We ran GGA-PBEsol on NaLi2MoF6 (R-3) (uniaxially strained by +1.5% along [0001]) and found that its lowest optical phonon at the zone centre (negative if imaginary) is 108.6 cm⁻¹.

We ran r²SCAN on CsSr2AtO6 (R3) and found that its energy above hull is 53 meV/atom, its density is 5.40 g/cm³ and its formation energy with spin-orbit coupling is -1.622 eV/atom.